DFT results

compound, space group, case, method, remark, result, expt.
Cu2InGaSe4, I-42m, -, r²SCAN, -, softest optical mode frequency at q = 0 (negative if unstable) 56.84 cm-1; orientation-averaged phonon thermal conductivity at 300 K 6.765 W/m-K; c-axis κ_lat at 300 K 6.388 W/m-K; average κ_L at 300 K (isotopically pure) 6.818 W/m-K, -
Zn3Se2S, Cc, -, r²SCAN, -, "frequency of the most intense IR-active phonon 207 cm-1; maximum IR mode intensity 207 km/mol; IR intensity summed over all modes 1285 km/mol; ω_LO,max 323 cm-1", -
RuAl(110) [Pm-3m] on a CsCl(110) [Pm-3m] substrate, -, -, r²SCAN+rVV10, -, closest atomic contact across the interface 2.63 Å; interface dipole potential step ΔV 2.72 eV, -
Hf2PtS6, C2/m, at 6 GPa, rVV10, -, m_h* (harmonic average over directions) 0.981 m₀, -
monoclinic PuCe2Cs3Te6, "C2/m, monoclinic", -, r²SCAN+rVV10, -, energy above the convex hull 0.0 meV per atom; cohesive energy 4.09 eV per atom; density ρ 5.61 g/cm³; spin-orbit-corrected formation energy per atom -1.595 eV per atom, -
hexagonal CsBaCO3F, "P-6m2, hexagonal", -, r²SCAN with spin–orbit coupling, -, SOC-induced valence-band spin splitting 0.00 meV; spin-orbit-induced spin splitting in the conduction band 0.00 meV, -
Ca2RuIr3Si4, P-4m2, -, r²SCAN, -, electronic density of states near the Fermi level (within about 0.4 eV) 0.431 states/eV per atom, -
Rb6Sn5I6F10, C2/m, -, r²SCAN+rVV10, -, enthalpy of formation -2.15 eV per atom, -
melt-quenched amorphous Al25Hf12.5O62.5, -, "H-for-O substitution, site average", HSE06, this method failed its lab check; a learned potential made the glass; the carrier often lies away from the defect, (+/0) donor level above the valence band 4.92 eV; (+/0) donor level below the conduction band 0.81 eV; (0/-) acceptor level above the valence band 4.82 eV; (0/-) acceptor level below the conduction band 0.91 eV; (+/-) transition level above the valence band 4.87 eV; (+/-) transition level below the conduction band 0.86 eV, -
rhombohedral TiSc3Ag3S8, "R-3m, rhombohedral", n-type conduction, r²SCAN with spin–orbit coupling, "The undoped crystal's own electrons and holes change the coefficient by 10 μV/K or more up to 10¹⁸ per cm³ at 600 K and up to 10¹⁹ at 900 K, and the second set's often at heavier doping and lower temperature too. Those values, of which some even have their sign reversed, hang on the gap, and on giving electrons and holes the same relaxation time. r2SCAN usually makes a gap too narrow. HSE06 gives these bands a gap of 1.61 eV", thermoelectric power at 900 K and a carrier density of 1e+18 cm⁻³ 302 μV/K; thermoelectric power at 900 K and a carrier density of 1e+19 cm⁻³ -321 μV/K; thermoelectric power at 900 K and a carrier density of 1e+20 cm⁻³ -408 μV/K; thermoelectric power at 900 K and a carrier density of 1e+21 cm⁻³ -212 μV/K, -
tetragonal CuLi6F8, "I4/mmm, tetragonal", -, HSE06, -, maximum absolute local magnetic moment on Cu (atomic-sphere integration) 0.82 μ_B, -
cubic Mn5CuS8, "F-43m, cubic", -, r²SCAN, -, enthalpy of formation -0.86 eV per atom, -
NaLi3SiO4, I41/a, Na vacancy, HSE06, further charges may be stable, (0/-) acceptor level above the valence band 0.65 eV; (0/-) acceptor level below the conduction band 5.83 eV, -
PbGa2I6, R3, -, r²SCAN+rVV10, -, occupation n_5p per I atom 5.2; VBM-referenced center of mass of the occupied I 5p partial DOS -1.95 eV, -
tetragonal In4TiHf5, "P4/mmm, tetragonal", -, r²SCAN, -, ε_1 at 633 nm 3.0; imaginary dielectric function ε_2(633 nm) 17, -
cubic elemental manganese(110), "P4_132, cubic", 2 Mn termination above Mn, r²SCAN, -, workfunction 3.99 eV, Mn (I-43m): work function 3.83 eV (average of many determinations)
Sr2CaMoO6, Pmmn, "(100) surface, ending in 2 O over Sr2CaMoO2, from the bulk band edges", r²SCAN, -, surface electron affinity 3.69 eV, -
tetragonal Ga4Co5Mo, "P4/mmm, tetragonal", -, r²SCAN, -, mean Mo Bader volume 14.3 Å³; mean Co Bader volume 12.0 Å³; mean Ga Bader volume 11.5 Å³, -
orthorhombic LiCs2As, "Cmcm, orthorhombic", -, r²SCAN+rVV10, -, enthalpy of formation -0.60 eV per atom, -
fluorite-type SrCl2, Fm-3m, -, rev-vdW-DF2, -, softest optical mode frequency at q = 0 (negative if unstable) 142.5 cm-1, -
"an amorphous solid of 5.0% Ga, 10.0% Ge, 85.0% Se by atoms", -, -, r²SCAN+rVV10, a learned potential made the glass, density ρ 4.23 g/cm³, -
orthorhombic Zn3PtNi4, "Pmma, orthorhombic", -, r²SCAN, -, DOS at the Fermi level (SOC included) 0.73 per eV per atom; binding energy per atom relative to free atoms (SOC included) 3.70 eV per atom, -
monoclinic CrPtCuO6, "C2/c, monoclinic", -, r²SCAN+U, -, avg. Bader charge (Cu) 1.35 e; avg. Bader charge (Pt) 1.83 e; avg. Bader charge (Cr) 2.09 e; avg. Bader charge (O) -0.88 e, -
Mo(110)/zircon-structured YPO4(100), -, -, r²SCAN+rVV10, this method failed a lab check: a work of adhesion's change between two substrates, work of separation 1.03 J/m²; W_adh (upper limit 2 × metal surface energy) 1.03 J/m²; wetting angle 134 °, -